Simulation summary

| Compound | Symmetry | System | Functional | Vacuum work function [eV] |
|---|---|---|---|---|
| (001) Sr₅Cu₁₂HgSi₆Se₂₄ surface | C2, #5 | - | r²SCAN | 4.31 |
| ZrCu3 | P63/mmc | (0001) surface, 6.3 Å film | GGA-PBEsol | 4.27 |
| AgPtO2 | P2/m | (101) surface | r²SCAN | 5.14 |
| (111) Heusler Pd₂HfIn surface | - | terminated by In over Pd | r²SCAN | 4.12 |